* As2Te2S [P-1, No. 2], at a temperature of 300 K: r2SCAN+rVV10 phononic part of the thermal conductivity 0.97 W/m·K, lattice thermal conductivity without isotope scattering 0.97 W/m·K, κ_lat (grain size 100 nm) 0.75 W/m·K, phonon thermal diffusivity D_ph 0.73 mm²/s, isochoric heat capacity per unit volume 1.33 MJ/(m³ K), heat-capacity-weighted anharmonic phonon linewidth as a percentage of frequency 2.0